We ran r²SCAN on a (311) slab of half-Heusler AuSnY (terminated by half a layer of Au over Y) and found that its work function is 3.07 eV.
We ran r²SCAN+U on CsBe2PuF8 (C2) and found that its energy above hull is 55 meV/atom and its density is 4.77 g/cm³.
When P63/mmc Ti2InN(0001) on Fm-3m ThO2(111), fit 2 is calculated with r²SCAN+rVV10 (remark: this method failed a lab check: work of separation), the work of separation is 1.95 J/m².
We ran r²SCAN+rVV10 with HSE06 band edges on Fm-3m Au(100) on P63/mmc CuScO2(10-10) (remark: this method failed a lab check: a barrier's change between two metals on one substrate) and found that its electron barrier is 2.35 eV and its hole barrier is 1.31 eV.
When Ni3P(110) on top of SnS(100) is calculated with r²SCAN+rVV10, the shortest distance across is 2.33 Å and the interface dipole is 0.87 eV.
We ran PET-OMAD-S (machine-learned potential) on H2HfSe (R3m) and found that its shear modulus (Hill average) is 95.17 GPa, its Young's modulus (Hill average) is 227.5 GPa, its elastic constant C11 is 269.8 GPa, its elastic constant C12 is 59.72 GPa, its elastic constant C13 is 45.70 GPa and its elastic constant C33 is 277.7 GPa.
We ran r²SCAN+rVV10 on SnS2(0001) on top of InAs(100) and found that its work of separation is 0.28 J/m², its shortest distance across is 2.90 Å and its interface dipole is 0.45 eV.
We ran r²SCAN+rVV10 on C6H6Au2N4Sn (C2/c) and found that its elastic constant (C44) is 2.7 GPa, its elastic constant (C55) is 18.2 GPa, its elastic constant (C66) is 10.2 GPa, its elastic constant (C15) is 23.2 GPa, its elastic constant (C25) is 2.1 GPa and its elastic constant (C35) is 23.3 GPa.